Simulation summary

| Compound | Space group | Functional | Result |
|---|---|---|---|
| Hg2 Pb4 S1 Se4 Te1 | Cm, No. 8 | hybrid DFT (HSE06) | cell volume V (24 atoms) 824.2 Å³; volume per atom 34.34 Å³ |
| ScAlN2 | I41/amd | PET-OMAD-S (machine-learned potential) | cell volume V 158.0 Å³; number of formula units Z 4; volume per atom 9.873 Å³ |
| B1 Ru1 Zr1 | P-62m, No. 189 | DFT (r2SCAN) | cell volume V 119.4 Å³; number of atoms in the cell 9 |
| defect chalcopyrite zinc indium telluride | - | hybrid DFT (HSE06) | cell volume V 482.0 Å³; number of formula units Z 2 |
| ordered In0.75Ga0.25P | R3m, No. 160 | GFN1-xTB (tight binding) | cell volume V (hexagonal axes) 607.6 Å³; number of atoms in the cell 24 |
| Rb2AgF3 | Immm | r2SCAN+SOC | cell volume V (12 atoms) 232.8 Å³ |
| Ag3 Bi2 Co3 In2 | Pmm2, No. 25 | PET-OMat-S (machine-learned potential) | cell volume V (10 atoms) 203.9 Å³; volume per atom 20.39 Å³ |
| MoO3 (molybdenum trioxide) | Pnna, No. 52 | hybrid DFT (HSE06) | cell volume V (Z = 4) 226.4 Å³; volume per atom 14.15 Å³ |